Simulation summary

At the r2SCAN+U level, Ir₂FeSr₆O₁₂ in #12 shows a vibrational entropy at 50 K of 38 J/(mol K), a vibrational entropy at 100 K of 145 J/(mol K), a vibrational entropy at 200 K of 355 J/(mol K), a vibrational entropy at 298 K of 517 J/(mol K), a vibrational entropy at 600 K of 846 J/(mol K) and a vibrational entropy at 1000 K of 1107 J/(mol K).

According to r2SCAN, quasi-harmonic to first order, at constant pressure, with the electrons' part, if any, Cr₃V₃GeSi in #206 has a r2SCAN-calculated heat capacity Cp at 300 K of 178.4 J/(mol K).

At the r2SCAN+rVV10 level, Cu2HgGeTe2Se2 in C2 shows a vibrational entropy at 50 K of 62.4 J/(mol K), a vibrational entropy at 100 K of 143.2 J/(mol K), a vibrational entropy at 200 K of 260.0 J/(mol K), a vibrational entropy at 298 K of 335.2 J/(mol K), a vibrational entropy at 600 K of 471.2 J/(mol K) and a vibrational entropy at 1000 K of 572.8 J/(mol K).

When Co2LaP2 (I4/mmm) is measured, the Sommerfeld coefficient is 19 mJ/(mol K²) (single crystal, C/T vs T^2 plot). At the DFT-r2SCAN level, Co₂LaP₂ in #129 shows an E_above_hull of 72 meV per atom, a cohesive energy (E_coh) of 4.97 eV atom⁻¹, a N(EF) of 0.49 per eV per atom, a γ_bare of 5.80 mJ/(mol K²) and a density ρ of 7.03 g/cm³.